Au4 Ga2 Mg3 (C2/m, #12) by r2SCAN -> colour CIELAB (L*) 84, colour CIELAB (a*) 7, colour CIELAB (b*) 1, colour CIELAB (C*) 7
Bi3 P1 (R3m, #160) by r²SCAN+rVV10 -> colour CIELAB (L*) 88, colour CIELAB (a*) -2, colour CIELAB (b*) -2, colour CIELAB (C*) 4
Cu3 Ga8 Y3 (Immm, #71) by r2SCAN -> colour CIELAB (L*) 81, colour CIELAB (a*) 1, colour CIELAB (b*) 0.00, colour CIELAB (C*) 1
In1 La2 Rh3 (R-3m, #166) by r2SCAN -> colour CIELAB (L*) 78, colour CIELAB (a*) 4, colour CIELAB (b*) 0.00, colour CIELAB (C*) 4
Ge2 La1 Rh1 (Cmcm, #63) by r2SCAN -> colour CIELAB (L*) 73, colour CIELAB (a*) 0.00, colour CIELAB (b*) 5, colour CIELAB (C*) 5
N2 S1 Sc4 Zn1 (P-6m2, #187) by r2SCAN -> colour CIELAB (L*) 61, colour CIELAB (a*) 2, colour CIELAB (b*) -2, colour CIELAB (C*) 3
Ga6 Ge1 Mg2 (Immm, #71) by r2SCAN -> colour CIELAB (L*) 94, colour CIELAB (a*) 0.00, colour CIELAB (b*) -1, colour CIELAB (C*) 1
Ca2 In1 Ir2 Zn3 (Cm, #8) by r2SCAN -> colour CIELAB (L*) 83, colour CIELAB (a*) -1, colour CIELAB (b*) 3, colour CIELAB (C*) 4
Ge1 Rh4 Zn3 (R-3m, #166) by r2SCAN -> colour CIELAB (L*) 76, colour CIELAB (a*) -2, colour CIELAB (b*) 0.00, colour CIELAB (C*) 2
Al2 La3 Y1 (Pmc21, #26) by r2SCAN -> colour CIELAB (L*) 82, colour CIELAB (a*) 1, colour CIELAB (b*) 0.00, colour CIELAB (C*) 1
Ag1 Ca1 O2 (Pmma, #51) by r2SCAN -> colour CIELAB (L*) 72, colour CIELAB (a*) 5, colour CIELAB (b*) 11, colour CIELAB (C*) 12
WFe2Ir (I-4m2) by r2SCAN -> colour CIELAB (L*) 80, colour CIELAB (a*) 0.00, colour CIELAB (b*) 0.00, colour CIELAB (C*) 1
Sr2Ca3Ag2 (C2/m) by r2SCAN -> colour CIELAB (L*) 89, colour CIELAB (a*) -3, colour CIELAB (b*) 8, colour CIELAB (C*) 9
BaMgPt2Ga2 (P-3m1) by r2SCAN -> colour CIELAB (L*) 81, colour CIELAB (a*) -4, colour CIELAB (b*) 15, colour CIELAB (C*) 16
Y2Sc3Si4 (P21/c) by r2SCAN -> colour CIELAB (L*) 74, colour CIELAB (a*) 0.00, colour CIELAB (b*) 4, colour CIELAB (C*) 4
Sc2Rh2GaAl3 (Cm) by r2SCAN -> colour CIELAB (L*) 77, colour CIELAB (a*) 3, colour CIELAB (b*) 5, colour CIELAB (C*) 6
Ba2 In1 Zn5 (Cmcm, #63) by r2SCAN -> colour CIELAB (L*) 79, colour CIELAB (a*) 3, colour CIELAB (b*) 8, colour CIELAB (C*) 8
La4NiAu3 (Pmm2) by r2SCAN -> colour CIELAB (L*) 79, colour CIELAB (a*) 2, colour CIELAB (b*) 7, colour CIELAB (C*) 8
BaCu2In5 (Immm) by r2SCAN -> colour CIELAB (L*) 87, colour CIELAB (a*) -1, colour CIELAB (b*) 3, colour CIELAB (C*) 3
Dy1 Ge1 Mn1 (Pnma, #62) by r2SCAN -> colour CIELAB (L*) 73, colour CIELAB (a*) -2, colour CIELAB (b*) -3, colour CIELAB (C*) 3
Ba2 In2 Rh1 (C2/m, #12) by r2SCAN -> colour CIELAB (L*) 77, colour CIELAB (a*) 1, colour CIELAB (b*) 5, colour CIELAB (C*) 5
Pt4 Zr1 (Imma, #74) by r2SCAN -> colour CIELAB (L*) 81, colour CIELAB (a*) 0.00, colour CIELAB (b*) 2, colour CIELAB (C*) 2
In5 Te6 (C2/m, #12) by r²SCAN+rVV10 -> colour CIELAB (L*) 72, colour CIELAB (a*) -4, colour CIELAB (b*) -10, colour CIELAB (C*) 10
WNi2 (Immm) by r2SCAN -> colour CIELAB (L*) 81, colour CIELAB (a*) 1, colour CIELAB (b*) -3, colour CIELAB (C*) 3
Cu1 Rh8 Y3 (R3m, #160) by r2SCAN -> colour CIELAB (L*) 85, colour CIELAB (a*) -1, colour CIELAB (b*) 7, colour CIELAB (C*) 7
Ti3 V1 (Fm-3m, #225) by r2SCAN -> colour CIELAB (L*) 71, colour CIELAB (a*) 0.00, colour CIELAB (b*) -8, colour CIELAB (C*) 8
As3 Ca2 Sn2 (C2/m, #12) by r²SCAN+rVV10 -> colour CIELAB (L*) 68, colour CIELAB (a*) 0.00, colour CIELAB (b*) -4, colour CIELAB (C*) 4
Sm-type gadolinium metal by r2SCAN -> colour CIELAB (L*) 76, colour CIELAB (a*) -1, colour CIELAB (b*) 0.00, colour CIELAB (C*) 1
Al2 Au1 Ca1 Zn1 (I4mm, #107) by r2SCAN -> colour CIELAB (L*) 82, colour CIELAB (a*) 1, colour CIELAB (b*) 2, colour CIELAB (C*) 2
Al1 La4 Zn3 (R-3m, #166) by r2SCAN -> colour CIELAB (L*) 83, colour CIELAB (a*) -3, colour CIELAB (b*) -2, colour CIELAB (C*) 4
Al1 Co1 Cu1 Ni1 (F-43m, #216) by r2SCAN -> colour CIELAB (L*) 83, colour CIELAB (a*) 0.00, colour CIELAB (b*) 9, colour CIELAB (C*) 9
Ag1 Ga3 In4 Sr2 (P-4m2, #115) by r2SCAN -> colour CIELAB (L*) 83, colour CIELAB (a*) 1, colour CIELAB (b*) 2, colour CIELAB (C*) 2